1. La2 Mn2 O9 Sn1 in C2/m: PBE+U unit-cell volume (Z = 4) 740.9 Å³, volume per atom 13.23 Å³
2. Ag1 As2 Na5 in R-3m: r²SCAN unit-cell volume (hexagonal axes) 561.7 Å³, number of atoms in the cell 24
3. Cr1 Fe1 V4 in P4/mmm: LDA unit-cell volume 70.14 Å³, number of atoms in the cell 6
4. Gd1 In1 Po2 in R-3m: r²SCAN+rVV10 unit-cell volume (hexagonal axes) 429.7 Å³, number of formula units Z 3
5. Ag1 In1 Ni1 in Imma: SevenNet-0 (machine-learned potential) unit-cell volume (12 atoms) 223.7 Å³
6. SiC in P-6m2: PBE unit-cell volume (2 atoms) 18.25 Å³, volume per atom 9.124 Å³
7. C₈H₈O₂Se₂ in P-1: r²SCAN+D3(BJ) unit-cell volume (20 atoms) 215.0 Å³
8. copper(II) aluminate spinel: r²SCAN unit-cell volume (Z = 8) 525.8 Å³, volume per atom 9.390 Å³
9. Nb1 Ru2 Ta3 in Amm2: r²SCAN unit-cell volume 196.9 Å³, number of atoms in the cell 12, volume per atom 16.41 Å³
10. Ba1 Cd1 Pt4 in F-43m: HSE06 unit-cell volume 467.1 Å³, number of atoms in the cell 24
11. Co2 Fe2 Ni1 Ru1 in I4mm: PET-OMat-S (machine-learned potential) unit-cell volume 279.4 Å³, number of atoms in the cell 24
12. Co1 Ge1 Ni1 Si1 in Pmn2₁: SevenNet-l3i5 (machine-learned potential) unit-cell volume 101.0 Å³, number of formula units Z 2, volume per atom 12.62 Å³
13. Al1 As1 In1 P1 in P-4m2: PBEsol unit-cell volume 192.5 Å³, number of atoms in the cell 8
14. I4 Mo1 O1 in P1: rev-vdW-DF2 unit-cell volume (6 atoms) 180.7 Å³
15. Co3 Pd1 Si4 in R3: r²SCAN unit-cell volume (hexagonal axes) 273.2 Å³, number of atoms in the cell 24, volume per atom 11.38 Å³
16. Hf2CCd in R3m: LDA unit-cell volume (hexagonal axes, 12 atoms) 200.2 Å³
17. Mg4 Sc1 Y3 in P4/mmm: r²SCAN unit-cell volume 213.0 Å³, number of formula units Z 1, volume per atom 26.63 Å³
18. In5 Mg3 N5 S5 Zn2 in Pmc2₁: r²SCAN unit-cell volume 722.4 Å³, number of atoms in the cell 40
19. As2 Nb1 P2 Ta1 in Cm: PBEsol unit-cell volume 399.5 Å³, number of atoms in the cell 24
20. TaCu2 in Fd-3m: revTPSS unit-cell volume 319.0 Å³, number of atoms in the cell 24
21. Ga1 Mn2 Ta1 in Fm-3m: BEEF-vdW unit-cell volume 216.1 Å³, number of atoms in the cell 16, volume per atom 13.50 Å³
22. Hg3 Se8 Zn5 in P3m1: Stillinger-Weber (force field) unit-cell volume (16 atoms) 394.3 Å³
23. BaCaAl4O8 in Pm: r²SCAN unit-cell volume 157.9 Å³, number of atoms in the cell 14
24. Au1 Cu1 In4 in I422: PBEsol unit-cell volume 245.3 Å³, number of atoms in the cell 12
25. trirutile-type Al₂TeO₆: HSE06 unit-cell volume 172.3 Å³, number of atoms in the cell 18, volume per atom 9.570 Å³
26. B1 Br2 Zr2 in R-3m: r²SCAN+rVV10 unit-cell volume (hexagonal axes, 15 atoms) 316.5 Å³
27. Co(AsF3)2(AsF6)2 in P21/c: r²SCAN+U+rVV10 unit-cell volume 616.9 Å³, number of atoms in the cell 46
28. MgCdNi4O8 in F-43m: PET-OMat-S (machine-learned potential) unit-cell volume 616.4 Å³, number of formula units Z 4, volume per atom 11.01 Å³
29. La3 Os1 Si2 in Pnma: r²SCAN unit-cell volume (24 atoms) 624.0 Å³
30. O48 Rh16 Se1 W7 in Fmmm: r²SCAN unit-cell volume 3087 Å³, number of atoms in the cell 288
31. scandium orthotantalate (ScTaO₄) in P2₁/c: r²SCAN unit-cell volume 143.4 Å³, number of formula units Z 2, volume per atom 11.95 Å³
32. YOS in Cmce: r²SCAN unit-cell volume 398.2 Å³, number of atoms in the cell 24, volume per atom 16.59 Å³